{"formula": "trirutile iron(III) tellurate", "xc": "GGA-PBE", "magnetic moment per formula unit [μB]": 0.00}
{"formula": "CsHgScI6", "sg": "P2/m, #10", "xc": "rev-vdW-DF2", "magnetic moment per formula unit [μB]": 0.00}
{"formula": "Cr4Sn3(BP3O12)(PO4)5", "sg": "Cm, #8", "xc": "r2SCAN+U", "remark": "the magnetic order is undecided", "magnetic moment per formula unit [μB]": 15.00}
{"formula": "Rb3Ag2CoCl9", "sg": "P-3m1", "xc": "r2SCAN+U+rVV10", "magnetic moment per formula unit [μB]": 0.00}
{"formula": "HgAu2SnTe2Se2", "sg": "C2", "xc": "HSEsol", "magnetic moment per formula unit [μB]": 0.00}
{"formula": "Li7N2H", "sg": "R-3m, #166", "xc": "r²SCAN", "magnetic moment per formula unit [μB]": 0.00}
{"formula": "CrFe3", "sg": "Pm-3m", "xc": "GGA-PBEsol", "remark": "doubtful", "magnetic moment per formula unit [μB]": 1.95}
{"formula": "Sr2Ni5Zn5", "sg": "Pmmm", "xc": "r²SCAN", "magnetic moment per formula unit [μB]": 0.00}
{"formula": "vanadyl difluoride (VOF2)", "sg": "Cc, #9", "xc": "r2SCAN+U", "magnetic moment per formula unit [μB]": 0.00}
{"formula": "Y2BiSc3O9", "sg": "P63cm, #185", "xc": "r²SCAN", "magnetic moment per formula unit [μB]": 0.00}
{"formula": "BaTl6", "sg": "R-3, #148", "xc": "r²SCAN", "magnetic moment per formula unit [μB]": 0.00}
{"formula": "Cu3FePdNi3", "sg": "P4mm", "xc": "GGA-PBEsol", "remark": "another spin order may be lower", "magnetic moment per formula unit [μB]": 3.82}